DFT results

rhombohedral YZr$_3$N$_4$ (R$\bar{3}$m, no. 166), spin-orbit: if heavy / r²SCAN with the coupling to phonons / r2SCAN electronic specific heat coefficient γ, including any spin-orbit correction 9.49 mJ/(mol K²)
hexagonal scandium monoselenide (P6$_3$/mmc, no. 194) / r²SCAN with the coupling to phonons / r2SCAN electronic specific heat coefficient γ, including any spin-orbit correction 3.10 mJ/(mol K²)
orthorhombic NaLiC$_{12}$ (Immm, no. 71), spin-orbit: if heavy / r²SCAN with the coupling to phonons / r2SCAN electronic specific heat coefficient γ, including any spin-orbit correction 8.31 mJ/(mol K²)
trigonal tantalum heminitride (P$\bar{3}$1m, no. 162) / Eliashberg theory (on r²SCAN's linear response, with PBEsol's spin-orbit correction) / r2SCAN electronic specific heat coefficient γ, including any spin-orbit correction 3.03 mJ/(mol K²) / superconducting transition temperature from anisotropic Eliashberg theory in r2SCAN, including any correction for spin-orbit coupling 0.5 K / λ 0.42 / isotropic Eliashberg T$_c$ 0.5 K / r2SCAN London penetration depth λ$_L$ in the clean limit, including any SOC correction 61 nm / intrinsic coherence length ξ$_0$ (r²SCAN, SOC-corrected where applicable) 1048 nm
orthorhombic HoRu2SiC (Cmcm) / r²SCAN with the coupling to phonons / r2SCAN electronic specific heat coefficient γ, including any spin-orbit correction 7.07 mJ/(mol K²)
cubic SrIrP (P2$_1$3, no. 198) / Eliashberg theory (on r²SCAN's linear response, with PBEsol's spin-orbit correction) / r2SCAN electronic specific heat coefficient γ, including any spin-orbit correction 1.91 mJ/(mol K²) / superconducting transition temperature from anisotropic Eliashberg theory in r2SCAN, including any correction for spin-orbit coupling 0.0 K / λ 0.26 / isotropic Eliashberg T$_c$ 0.0 K / λ⟨ω²⟩ (r2SCAN, with any SOC correction) 170 meV² / logarithmic average phonon frequency ω$_{log}$ in r2SCAN, including any spin-orbit correction 17.5 meV
orthorhombic Nb$_4$MoGaAl$_2$ (Fmmm, no. 69) / r²SCAN with the coupling to phonons / r2SCAN electronic specific heat coefficient γ, including any spin-orbit correction 21.16 mJ/(mol K²)
TcRu5B12 (P-62m), spin-orbit: if heavy / r²SCAN with the coupling to phonons / r2SCAN electronic specific heat coefficient γ, including any spin-orbit correction 14.19 mJ/(mol K²)